Computed values

[r²SCAN] nickel platinum iridium oxide NiPtIrO₆ (P3̄1c): saturation magnetisation μ_0M_s = 0.12 T, spin polarisation P(EF) = -82 %
[r²SCAN] AgAuSn4 (P2/m): Ag 4d orbital occupancy per atom = 9.7, mean energy of the filled silver 4d states measured from the Fermi level = -5.49 eV, Au 5d orbital occupancy per atom = 9.6, mean energy of the filled gold 5d states measured from the Fermi level = -5.32 eV, Sn 5s orbital occupancy per atom = 1.7, mean energy of the filled tin 5s states measured from the Fermi level = -6.98 eV